We ran HSE06 + spin-orbit coupling on free holes in CsAgBr$_{2}$ [Cmcm] and found that its thermoelectric power at 300 K and a carrier density of 1e+18 cm⁻³ is 660 μV/K, its thermoelectric power at 300 K and a carrier density of 1e+19 cm⁻³ is 462 μV/K, its thermoelectric power at 300 K and a carrier density of 1e+20 cm⁻³ is 263 μV/K and its thermoelectric power at 300 K and a carrier density of 1e+21 cm⁻³ is 76 μV/K.

We ran r2SCAN+U+rVV10 on Tl$_{2}$CuI$_{2}$F$_{2}$ [P$\bar{1}$] and found that its Cu spin moment magnitude (with SOC) is 0.60 Bohr magnetons.

We ran r²SCAN on WRu$_{4}$Al$_{3}$ [I4/mmm] and found that its interband imaginary permittivity ε″ at 3 eV is 26 and its interband imaginary permittivity ε″ at 5 eV is 10.

When the point defect Cr$_{\mathrm{Ir}}$ in tetragonal VIr (site fraction 1/16) is calculated with GGA-PBEsol, the DOS near E$_{F}$ (about ±0.4 eV) is 1.066 states/eV per atom, the spin polarisation near the Fermi level is 1.22 %, the cell spin magnetic moment is 0.878 Bohr magnetons and the max. atomic spin moment m$_{s}$ is 1.284 Bohr magnetons.

When Na2LiGaI4 [P2/m] is calculated with r2SCAN+rVV10 shifted to the HSE06 gap, the direct-transition absorption onset at α = 1 × 10⁴ cm⁻¹ is 3.63 eV, the calculated onset energy in excess of the band gap E$_{g}$ is 0.15 eV, the direct-transition absorption onset at α = 10 × 10⁴ cm⁻¹ is 4.01 eV, the linear absorption coefficient (direct transitions, 589 nm) is 0.00 per μm and the ideal PCE at 0.5 μm absorber thickness (direct transitions only) is 0.8 %.

When Mo2Ni3Pt3 [R-3m] (1 + 1 superlattice) is calculated with SevenNet-l3i5 (machine-learned potential), the ΔE$_{f}$ is -0.07 eV/atom.

When C$_{8}$H$_{20}$NiO$_{4}$P$_{2}$S$_{4}$ [P2$_{1}$/c] is calculated with r2SCAN+rVV10 shifted to the HSE06 gap, the RI at 589 nm (32° from the c axis) is 1.65, the refractive index n along [010] at λ = 589 nm is 1.75 and the index of refraction at 589 nm along a principal axis tilted 17° from a is 1.81.

When ZrMn$_{4}$P$_{2}$ [P4$_{2}$/mnm] is calculated with r²SCAN, the average interband ε₂ between 800 and 2500 nm is 38.

We ran r²SCAN on Sr$_{2}$MgPt$_{3}$Ge$_{4}$ [P$\bar{4}$m2] and found that its DOS at E$_{F}$ with SOC is 0.44 per eV per atom.

We ran r²SCAN on ScMgCo [I4mm] and found that its reflectance (λ = 450 nm) is 46 %, its reflectance (λ = 550 nm) is 52 %, its reflectance (λ = 633 nm) is 50 % and its reflectance (λ = 650 nm) is 49 %.

We ran r2SCAN+rVV10 on BaGa2As2 [P21/c] (at 600 K) and found that its a-axis lattice thermal conductivity of a single 100 nm grain is 0.91 W m-1 K-1, its lattice thermal conductivity κ$_{L}$ of an individual 100 nm crystallite along the b axis is 1.0 W m-1 K-1 and its c-axis κ$_{ph}$ within one 100 nm crystallite is 1.2 W m-1 K-1.

When TiAl3-type TaPd$_{3}$ is calculated with PBEsol + spin-orbit coupling, the temperature coefficient of resistance (TCR) at 300 K is 0.36 % per K, the ρ(77 K) is 1.6 μΩ·cm, the lowest 8 nm nanowire resistivity among the three axes at 300 K is 22 μΩ·cm, the current-weighted carrier mean free path ℓ (300 K) is 16 nm, the Drude relaxation time at 300 K is 25 fs and the κ$_{el}$ at 300 K from the Wiedemann–Franz relation is 73 W m-1 K-1.

When TaCN$_{3}$ [Pnma] is calculated with r2SCAN+rVV10, the calculated density is 6.38 g/cm^3, the formation energy with respect to competing phases is 43 meV per atom and the cohesive energy E$_{c}$ is 6.76 eV/atom.

When CaPd$_{2}$P$_{2}$ [I4/mmm] is calculated with r²SCAN, the Ca 3d projected DOS at the Fermi level (states/eV per Ca atom) is 0.21, the Pd 4d projected DOS at the Fermi level (states/eV per Pd atom) is 0.32 and the P 3p projected DOS at the Fermi level (states/eV per P atom) is 0.34.

We ran r²SCAN on orthorhombic CaSnO$_{3}$ and found that its mean coefficient of linear thermal expansion at 100 K is 3.2 ×10⁻⁶ K⁻¹, its mean coefficient of linear thermal expansion at 200 K is 6.4 ×10⁻⁶ K⁻¹, its mean coefficient of linear thermal expansion at 300 K is 8.0 ×10⁻⁶ K⁻¹, its mean coefficient of linear thermal expansion at 400 K is 8.8 ×10⁻⁶ K⁻¹, its mean coefficient of linear thermal expansion at 500 K is 9.3 ×10⁻⁶ K⁻¹ and its mean coefficient of linear thermal expansion at 700 K is 9.7 ×10⁻⁶ K⁻¹.

When OsRuAs$_{4}$ [P2/m] is calculated with GGA-PBEsol, the calculated direct band gap is 0.850 eV.

When KCuSbCl$_{6}$ [P1] is calculated with r2SCAN+rVV10, the average electron effective mass is 49.00 m_e.

We ran r²SCAN on Ba$_{3}$Sc$_{2}$HfO$_{9}$ [P$\bar{3}$m1] and found that its Curie temperature is 250 K, its magnetic transition temperature (MFA) is 372 K, its Weiss temperature is 372 K and its total magnon bandwidth W$_{mag}$ is 484 meV.

We ran r²SCAN on Sr$_{2}$TiVN$_{4}$ [P4/nmm] and found that its volume is 14.2 Å3/atom.

When Rb4IBr3F4 [Amm2] is calculated with GGA-PBEsol, the longitudinal wave velocity of the polycrystalline aggregate is 2.772 km/s, the v$_{t}$ (polycrystal) is 1.375 km/s and the θ$_{D}$^el is 152.9 K.

We ran HSE on Ca$_{2}$FeN$_{2}$ [C2/m] and found that its optical dielectric constant is 6.40, its index of refraction (n) is 2.53, its birefringence magnitude is 0.265, its sub-bandgap reflectance is 0.188 and its clamped-ion polarisability is 12.0 Å³ per formula unit.

When Sc$_{5}$Co$_{2}$AuIn$_{2}$ [P4/mbm] is calculated with r²SCAN, the volume is 19.5 Å3/atom.

When ScCo3B2 [P6/mmm] is calculated with MS-B86bl, the DOS near E$_{F}$ (about ±0.4 eV) is 0.539 states/eV per atom.

We ran HSE on DyAsS [Pnma] and found that its undoped conductivity σ divided by scattering time τ at 300 K is 3.9 ×10¹⁸ per Ω m s, its undoped conductivity σ divided by scattering time τ at 600 K is 10 ×10¹⁸ per Ω m s and its undoped conductivity σ divided by scattering time τ at 900 K is 17 ×10¹⁸ per Ω m s.

When CaYCr$_{2}$O$_{8}$ [F222] is calculated with r2SCAN+U, the mean net atomic charge of Ca from Bader analysis is 1.65 e, the mean net atomic charge of Y from Bader analysis is 2.31 e, the mean net atomic charge of Cr from Bader analysis is 2.16 e and the mean net atomic charge of O from Bader analysis is -1.04 e.

We ran B1WC on CSe$_{2}$ [P4$_{2}$/mnm] (under 1.5 GPa pressure) and found that its calculated direct band gap is 2.847 eV.

We ran r²SCAN on Ta$_{2}$Ni$_{9}$Cu [P4/mmm] and found that its normalized volume derivative of the magnetic moment, (V/M)(dM/dV) is 1.91 and its B is 228 GPa.

We ran r2SCAN+rVV10 on Hf$_{3}$TiSe$_{5}$Te$_{3}$ [P3m1] and found that its wavenumber of the lowest-lying optical phonon at the Brillouin zone centre (negative if imaginary) is 14.27 cm-1.

When CsYIn$_{2}$Br$_{6}$ [R3] is calculated with MACE-MPA-0 (machine-learned potential), the volume is 44.3 Å3/atom.

When Rb$_{2}$SnAs$_{2}$ [Ibam] is calculated with r2SCAN+rVV10, the effective mass of holes in the c direction is 0.76 m_e, the hole effective mass along the b axis is 1.4 m_e and the a-axis hole effective mass is 3.8 m_e.

We ran r²SCAN on DyTl7 [Fm-3m] and found that its second-largest principal plasma energy ħω_p as a fraction of the largest is 1, its flat-surface solar absorptance is 20 %, its visible light transmission (VLT) at 10 nm film thickness is 23 %, its quasi-static Q$_{LSPR}$ (−ε$_{1}$/ε$_{2}$) at 532 nm is 1.14, its power reflection coefficient at 532 nm is 74 % and its reflectivity difference ΔR between polarisations at λ = 532 nm is 0 points.

We ran r²SCAN on K$_{2}$Cd$_{2}$O$_{3}$ [P2$_{1}$/c] and found that its elastic constant C$_{11}$ is 86.4 GPa, its elastic constant C$_{12}$ is 34.2 GPa, its elastic constant C$_{13}$ is 35.1 GPa, its elastic constant C$_{22}$ is 73.9 GPa, its elastic constant C$_{23}$ is 51.6 GPa and its elastic constant C$_{33}$ is 88.3 GPa.